Simulation summary

chalcopyrite BeSiAs₂ (I4̄2d, no. 122) by DFT-r2SCAN => hole Frohlich coupling 0.105, hole polaron binding 5.6 meV, hole polaron mass 0.38 m_e, mean longitudinal polar phonon 53 meV
AgSc(CO₃)₂ (C2/c, no. 15) by DFT-r2SCAN => hole Frohlich coupling 9.84, mean longitudinal polar phonon 60 meV
Li₈CeO₆ (R3̄, no. 148) by DFT-r2SCAN => hole Frohlich coupling 5.27, hole polaron binding 423 meV, mean longitudinal polar phonon 74 meV
K₄UO₂(PO₄)₂ (P4₂/nmc, no. 137) by DFT-r2SCAN => hole Frohlich coupling 15.3, mean longitudinal polar phonon 45 meV